compound, symmetry, system, functional, result
NaAl2S3I, Cm, biaxially strained by -1.5% in the (001) plane, DD-r2SCANH, calculated lowest direct bandgap 4.635 eV
La2AgAu, R-3m, -, PBEsol, lowest zone-center optical phonon frequency (negative if imaginary) 55.63 cm⁻¹
Cd3Zn12RuSe16, I-42m, (112) facet, r2SCAN, surface formation energy 0.57 J m-2
Ti6Pt7Ga16, Fm-3m, -, r2SCAN, V_zz at the Ti nucleus 1.84 ×10²¹ V/m²; asymmetry parameter of the electric field gradient at Ti 0.00; magnitude of the Ti quadrupole coupling constant 11.0 MHz; highest Ti NQR frequency 2.35 MHz
SrPdPt2Ge2, P-3m1, -, r2SCAN, "ε″ (interband, 3 eV) 8.8; ε″ (interband, 5 eV) 6.5"
CaRhPt2B, P4/mmm, -, r2SCAN, unscreened Drude plasma frequency ħω_p 2.16 eV; minimum unscreened plasma energy over polarizations 1.79 eV; energy of the lowest plasmon mode 13.72 eV; total solar absorptance of an opaque surface 42 %; luminous transmittance of a 10 nm thick film 15 %; spectral extent of optical hyperbolicity 0.00 eV
CsNa2TiCl6, P1, -, r2SCAN+U+rVV10, electron effective mass 13.00 m_e
CaScPuO6, P-31c, -, HSE06, calculated bandgap 3.08 eV
WSSe monolayer (S side down)/Ni(111), -, -, r2SCAN+rVV10, unrelaxed work of separation W_sep 1.21 J m-2; monolayer–substrate separation 2.09 angstrom; work function Φ of the contact 5.00 eV; E_vac(with sheet) − E_vac(without sheet) -0.969 eV
SrCaPd2As2, P-3m1, -, r2SCAN, calculated bandgap 0.00 eV
AgCuGa2Te2Se2, C2, -, r2SCAN+rVV10, crystal density 5.86 g/cm3; energy above the convex hull of competing phases 34 meV/atom; E_coh per atom 3.37 eV atom⁻¹
GaInPAs, Pmm2, -, HLE16, calculated bandgap 0.73 eV
Pb2WO5, C2/m, -, r2SCAN, bulk elastic modulus 35 GPa
Pu2BeSi3, Fmmm, -, r2SCAN, magnetic moment per atom 0.00 μB/atom
c-BN(001)–Ta2AlC interface, -, -, r2SCAN, interfacial energy γ 3.54 J m-2
TaNiS5, Cmcm, -, r2SCAN+rVV10, DOS at E_F with SOC 0.21 per eV per atom; cohesive energy including spin-orbit coupling 4.66 eV atom⁻¹